TiB (space group Cmcm)
functional: r²SCAN
fraction of the positive contribution to thermal expansion canceled by modes with negative Grüneisen parameters at 300 K (r2SCAN): 0.00 %
orientationally averaged coefficient of linear thermal expansion α_L at 300 K from fully quasiharmonic r²SCAN calculations: 6.1 ppm/K
CTE-mismatch stress per kelvin on a Si substrate (r2SCAN CTE): 1.80 MPa/K
measured: TiB (Pnma): linear thermal expansion coefficient 8.6 10⁻⁶/K

nickel gallate (space group P4₁22)
functional: r²SCAN+U
V_zz(Ni): 0.056 ×10²¹ V/m²
EFG asymmetry parameter η at the Ni site: 0.72
magnitude of the Ni quadrupole coupling constant: 0.220 MHz
frequency of the uppermost Ni NQR line: 0.119 MHz

VCo₃ (space group P6₃/mmc)
functional: BEEF-vdW, with its ensemble's spread
heat of formation: -0.1 eV/atom

Rb2AgF6 (space group C2/m)
functional: HSE
largest unsigned sphere-projected magnetic moment among silver sites: 0.38 Bohr magnetons
largest unsigned sphere-projected magnetic moment among fluorine sites: 0.24 Bohr magnetons

Pt(100) (Fm3̄m) on top of Ba₂PbO₄(001) (I4/mmm)
functional: r²SCAN+rVV10
d_min (film–substrate): 2.00 Å
interface dipole potential step ΔV: 3.50 eV

Zr₄PtGa(100) slab (space group I422), 10.0 Å thick
functional: rev-vdW-DF2
density of states within about 0.2 eV of the Fermi energy: 1.277 states/eV per atom

hexagonal La2O3 (space group P-3m1), Ge on La's site next to a vacancy of La
functional: HSE
remark: the host may rearrange around Ge_La–v_La(+1); Ge_La–v_La can rearrange into a lower defect; the host may rearrange around v_La(0)
binding energy (Fermi level at the host's own trapped hole's level, > 0 is attractive): 0.58 eV

CoV₂F₉(022̄1) slab (space group P3̄m1)
functional: r²SCAN
vacuum work function: 6.3 eV

SrBiCuSe3 (space group P21/m)
functional: r²SCAN+rVV10
√⟨u_a²⟩ of Cu at 298 K: 0.151 Å
square root of the b-axis mean-square displacement of Cu at 298 K: 0.140 Å
√⟨u_c²⟩ of Cu at 298 K: 0.138 Å
√⟨u_a²⟩ of Se at 298 K: 0.110 Å
square root of the b-axis mean-square displacement of Se at 298 K: 0.097 Å
√⟨u_c²⟩ of Se at 298 K: 0.107 Å

C₆H₃F₃ (space group C2/c), at 3 gigapascals
functional: MN12-SX
calculated energy band gap: 5.4 eV

PbTcO₄F (space group C2/m)
functional: r²SCAN+rVV10
heat of formation: -1.7 eV/atom

TiMnFeGe (space group F4̄3m)
functional: r²SCAN
minimum manganese–germanium bond distance d_min: 2.61 Å
minimum titanium–iron bond distance d_min: 2.61 Å
minimum titanium–manganese bond distance d_min: 2.61 Å

wolframite-type gallium tantalate (space group P2/c), tantalum vacancy
functional: r²SCAN with HSE06 band edges
remark: further charges may be stable
no. of unpaired e⁻ (charge +3): 0.00
no. of unpaired e⁻ (charge +2): 1
no. of unpaired e⁻ (charge 0): 1
no. of unpaired e⁻ (charge -1): 0.00
no. of unpaired e⁻ (charge -4): 1
no. of unpaired e⁻ (charge -5): 0.00

MnTaWO6 (space group P42nm)
functional: r²SCAN+U
Bader volume averaged over Mn sites: 9.6 Å3
Bader volume averaged over Ta sites: 9.1 Å3
Bader volume averaged over W sites: 9.8 Å3
Bader volume averaged over O sites: 12.7 Å3

Sr₁₆Ge₇RuO₃₂ (space group P1)
functional: r²SCANh
heat of formation: -2.7 eV/atom

Y₄Co₂In₅ (space group P2/m)
functional: r²SCAN
magnetization M: 0.1 μ_B/atom